Simulation summary

Va_As in MgZn2(AsO4)2 in P2_1/c, no. 14 was studied in DD-RSH-CAM (remark: further charges may be stable), where its transition level above valence band (+1/-1) equals 4.15 eV, its transition level below conduction band (+1/-1) equals 3.25 eV, its transition level above valence band (-1/-2) equals 4.51 eV and its transition level below conduction band (-1/-2) equals 2.89 eV.
CoVRhSe4 in Cm, no. 8 was studied in DFT (PBEsol), where its density of states within about 0.2 eV of the Fermi level equals 0.665 states/eV per atom, its spin polarisation near the Fermi level equals -1.84 % and its largest spin moment on one atom equals 0.529 μB.
Within r2SCAN meta-GGA, a (100)-oriented RhIr5B4 surface in C2/m, no. 12 (terminated by 2 Ir, with B beneath) is found to have a work function of 5.47 eV.
Within r2SCAN meta-GGA, Sc4PtCu2Zn in R-3m, no. 166 is found to have a states at the Fermi level per eV per atom of its element (Sc 3d) of 0.67, a states at the Fermi level per eV per atom of its element (Pt 5d) of 0.11, a states at the Fermi level per eV per atom of its element (Cu 3d) of 0.097 and a states at the Fermi level per eV per atom of its element (Zn 3d) of 0.014.